{"compound": "KLuTe3Zn", "space_group": "Cmcm", "method": "r2SCAN", "cell volume V [Å³]": 784.6, "number of formula units Z": 4}
{"compound": "Cu2MgS4Si", "space_group": "Pmn21", "method": "r2SCAN", "volume of the conventional unit cell [Å³]": 298.1, "number of formula units Z": 2}
{"compound": "Mg2NiRu3Sn2", "space_group": "F-43m", "method": "r2SCAN", "cell volume [Å³]": 1948, "number of atoms in the cell": 128}
{"compound": "As2CeIn2", "space_group": "P-3m1", "method": "PET-OMat-S (machine-learned potential)", "unit-cell volume (Z = 1) [Å³]": 133.9, "volume per atom [Å³]": 26.78}
{"compound": "Pb3ZrTi2O9", "space_group": "P-3m1", "method": "vdW-DF-cx", "conventional cell volume (15 atoms) [Å³]": 193.6, "volume per atom [Å³]": 12.90}
{"compound": "B2 LuZn", "space_group": "Pm-3m", "method": "r2SCAN+SOC", "unit cell volume (2 atoms) [Å³]": 41.24, "volume per atom [Å³]": 20.62}
{"compound": "Au2Ga2Se3Te", "space_group": "P3m1", "method": "PBE+D3(BJ)", "volume of the unit cell [Å³]": 195.8, "number of atoms in the cell": 8}
{"compound": "CuMnO2F2", "space_group": "P21/c", "method": "PBE+U", "conventional cell volume [Å³]": 255.8, "number of formula units Z": 4, "volume per atom [Å³]": 10.66}
{"compound": "Ga2SnBr6", "space_group": "R3", "method": "HSE06+D3", "unit cell volume (hexagonal axes, 27 atoms) [Å³]": 860.2, "volume per atom [Å³]": 31.86}
{"compound": "FeIr2Al3", "space_group": "P4/mmm", "method": "LDA", "volume of the unit cell [Å³]": 75.01, "number of formula units Z": 1, "volume per atom [Å³]": 12.50}
{"compound": "Mo2SiO6", "space_group": "P21", "method": "r2SCAN", "volume of the unit cell [Å³]": 828.0, "number of atoms in the cell": 72}
{"compound": "Au2CaLaPb2", "space_group": "P-4m2", "method": "r2SCAN", "unit-cell volume [Å³]": 170.8, "number of formula units Z": 1}
{"compound": "FeTl3", "space_group": "P42/mnm", "method": "PBEsol", "unit cell volume (16 atoms) [Å³]": 370.6}
{"compound": "rubidium zinc chloride", "space_group": "I4/mmm", "method": "r2SCAN+D3(BJ)-ATM", "unit cell volume (Z = 2) [Å³]": 389.4}
{"compound": "stishovite (SiO2)", "space_group": "P42/mnm", "method": "PBE+D4", "conventional cell volume (Z = 2) [Å³]": 47.48}
{"compound": "Al2InP3", "space_group": "I-4m2", "method": "r2SCAN", "unit cell volume [Å³]": 265.0, "number of atoms in the cell": 12}
{"compound": "Au2Lu2Sc", "space_group": "P4/mbm", "method": "r2SCAN", "unit cell volume [Å³]": 227.9, "number of formula units Z": 2, "volume per atom [Å³]": 22.79}
{"compound": "HfSi2Ta3", "space_group": "Fmm2", "method": "r2SCAN", "conventional cell volume (24 atoms) [Å³]": 396.7}
{"compound": "IMgSbTe2", "space_group": "C2/m", "method": "PBEsol", "volume of the conventional unit cell (Z = 4) [Å³]": 633.1}
{"compound": "delafossite silver aluminium oxide", "space_group": "R-3m", "method": "WC", "unit cell volume (hexagonal axes, 12 atoms) [Å³]": 132.9}
{"compound": "BaAu2Cd5", "space_group": "Immm", "method": "r2SCAN", "unit cell volume (16 atoms) [Å³]": 394.4}
{"compound": "In5Pd7", "space_group": "P2/m", "method": "r2SCAN", "cell volume V [Å³]": 204.2, "number of formula units Z": 1}
{"compound": "HfPd6Zn", "space_group": "P4/mmm", "method": "HISS", "volume of the unit cell [Å³]": 122.2, "number of atoms in the cell": 8}
{"compound": "Cd2HgSe3", "space_group": "Imm2", "method": "SevenNet-0 (machine-learned potential)", "conventional cell volume (Z = 2) [Å³]": 363.7, "volume per atom [Å³]": 30.31}
{"compound": "MnP2RhSr", "space_group": "I-4m2", "method": "r2SCAN", "cell volume V [Å³]": 176.9, "number of atoms in the cell": 10, "volume per atom [Å³]": 17.69}
{"compound": "K2Li4Ac2BiSb3", "space_group": "Cm", "method": "PBEsol", "unit cell volume (24 atoms) [Å³]": 714.4, "volume per atom [Å³]": 29.77}
{"compound": "Ca2Pt2Sn3Zn", "space_group": "Cm", "method": "r2SCAN", "cell volume [Å³]": 348.0, "number of formula units Z": 2}
{"compound": "GaSbO4", "space_group": "F-43m", "method": "MACE-MPA-0 (machine-learned potential)", "conventional cell volume (Z = 4) [Å³]": 630.9, "volume per atom [Å³]": 26.29}
{"compound": "AgCuFr2S4Ti", "space_group": "C222", "method": "HSE06", "volume of the conventional unit cell (Z = 2) [Å³]": 503.6, "volume per atom [Å³]": 27.98}
{"compound": "F6InPd", "space_group": "P-1", "method": "PBEsol", "cell volume (8 atoms) [Å³]": 111.9}
{"compound": "C24H15F6O8BiS8", "space_group": "P-1", "method": "SevenNet-l3i5+D3(BJ) (machine-learned potential)", "unit-cell volume (Z = 1) [Å³]": 722.8}
{"compound": "CsPo2Tl", "space_group": "I4/mcm", "method": "r2SCAN+rVV10", "volume of the conventional unit cell [Å³]": 664.8, "number of atoms in the cell": 16}